DFT results

Q: What does r2SCAN give for IrMnNi₂ (#119)?
A: The magnetic moment is 0.00 μB per atom.

Q: What does HSE06 give for As₂CaO₆ (#162)?
A: The computed least direct gap is 6.01 eV.